First-principles data

Calculations on Co3Fe4P6O24 (P-1) with r²SCAN+U yield a P–O nearest-neighbor distance of 1.49 angstrom, a Fe–O nearest-neighbor distance of 1.87 angstrom and a Co–O nearest-neighbor distance of 2.00 angstrom.
With r²SCAN+rVV10, we obtain for the francium lanthanum sulfide FrLaS2 (P6_3/mmc) a La–S nearest-neighbor distance of 2.92 angstrom and a Fr–S nearest-neighbor distance of 3.58 angstrom.